Ir$_{2}$TaTiY (I$\bar{4}$m2) by DFT (r2SCAN) => electric field gradient V$_{zz}$ at Ta 16.9 ×10²¹ V/m², EFG asymmetry parameter η at the Ta site 0.00, abs(C$_{Q}$) for Ta 1292 MHz, position of the highest-frequency peak in the tantalum NQR spectrum 277 MHz
AlYCaSiO$_{6}$ (Pc), (111) surface plane by DFT (r2SCAN) => surface energy γ 1.36 J/m^2
AuCrF6 (R-3) by r2SCAN+U => electron effective mass in the ab plane 17 m_0, effective mass of electrons along the crystallographic c axis 10 m_0
Fe substituting for Ga or In at the In$_{0.25}$Ga$_{0.75}$N/GaN(0001) interface, 2.85×10¹⁴ atoms/cm² by DFT (r2SCAN) (remark: a nearly equal site gives another shift) => energy difference ΔE (Ga site in the bulk-like region of In$_{0.25}$Ga$_{0.75}$N minus main interfacial site) -0.02 eV
PuLi$_{7}$O$_{6}$ (R3) by DFT (r2SCAN) => NN Li–O separation 1.86 Å, NN Pu–O separation 2.12 Å
SrCdO2 (Pnma), on the lattice of SrZnO2 by DFT (r2SCAN) => lowest zone-center optical phonon frequency (negative if imaginary) 66.18 1/cm, average high-frequency dielectric constant 4.444, polarization-averaged long-wavelength refractive index 2.108
Zr$_{4}$C$_{2}$NO (Cmmm) by hybrid DFT (HSE06) => density of states N(E) averaged over approximately E$_{F}$ ± 0.4 eV 0.225 states/eV per atom, G$_{H}$ 169.5 GPa, VRH Young's modulus 412.3 GPa, maximum zone-centre phonon frequency ω$_{max}$ of the modelled cell 646.8 1/cm, enthalpy of mixing ΔH$_{mix}$ from the Cmmm end members Zr$_{4}$C$_{3}$O and Zr$_{4}$N$_{3}$O -12.36 meV/atom, Voigt-Reuss-Hill Poisson ratio ν$_{VRH}$ 0.216
Au$_{2}$BaSiSe$_{4}$ (I222), at 600 kelvin by r2SCAN+rVV10 => frequency ω at which the normalized cumulative κ$_{L}$ of 100 nm grains reaches 50% 28 1/cm, frequency ω at which the normalized cumulative κ$_{L}$ of 100 nm grains reaches 90% 74 1/cm